Simulation summary

crystal & space group & system & theory & remark & surface electron affinity [eV] \\
\hline
Mg2InTaO6 & No. 146 & (11-20) surface plane, 2 O termination above O, from the bulk band edges & hybrid DFT (HSE06) & - & 2.8 \\
CdHg3Te4 & No. 160 & (11-20) surface plane, film thickness 9.2 Å & DFT (LDA) & doubtful: the cells may differ in a second way, such as a distortion that only some of them made, so their differences needn't come from the stated change & 4.2 \\
Cs3NpO2Cl4 & No. 15 & (100) surface plane, half a plane of Cs termination above Cl, from the bulk band edges & r²SCAN+rVV10 & - & 1.9 \\
MnC2O6 & No. 148 & atomically thin sheet, 2 layers thick & DFT (r2SCAN) & - & 5.7 \\